DFT results

* orthorhombic GaZnLa (Imm2): DFT-PBEsol lowest ω_opt(Γ) (< 0 if imaginary) 65.22 1/cm, electron-phonon coupling strength λ 0.345, electron mean free path at 300 K 6.452 nm
* cubic WLaF₆ (Fm-3m): DFT-PBEsol lowest ω_opt(Γ) (< 0 if imaginary) 53.71 1/cm
* Na2TlNbO4 (I-42m), -2% biaxial strain in the (001) plane: r²SCAN+D3(BJ) lowest ω_opt(Γ) (< 0 if imaginary) 33.49 1/cm, ε∞ (isotropic average) 3.683, n∞ (orientational average) 1.919, linear birefringence (e-ray index minus o-ray index) -0.052
* scheelite hafnium germanate, +2.4% biaxial strain in the (001) plane, other dimensions held: DFT-r2SCAN lowest ω_opt(Γ) (< 0 if imaginary) 131.5 1/cm, ε∞ (isotropic average) 4.415, n∞ (orientational average) 2.101, linear birefringence (e-ray index minus o-ray index) -0.075